First-principles data

B<sub>4</sub>C in Cm, #8
functional: DFT-PBE
longitudinal sound speed c<sub>l</sub>: 14.1 km s⁻¹
transverse sound velocity: 8.87 km s⁻¹
Debye temperature T<sub>D</sub>: 1495 K
measured: B4C (R-3m): longitudinal speed of sound = 13.89 km/s (ceramic, hot pressed, 97% purity, 99% dense, average of seven samples, ultrasonic pulse-echo), transverse speed of sound = 8.74 km/s (ceramic, density 2.51 g/cm3); B4C (rhombohedral, R-3m): Debye temperature = 1300 K

L10 FePt
functional: vdW-DF2
longitudinal sound speed c<sub>l</sub>: 4.21 km s⁻¹
transverse sound velocity: 2.17 km s⁻¹
Debye temperature T<sub>D</sub>: 289 K
measured: FePt (L1_0, P4/mmm): Debye temperature = 340 K (correlated Debye model)